First-principles data

crystal  symmetry  functional  result
FeCo3Ni3  P63/m  MEAM (force field)  cell volume 156.4 Å³; number of atoms in the cell 14
wurtzite-stannite Cu2ZnGeSe4  -  r²SCAN  cell volume (16 atoms) 348.3 Å³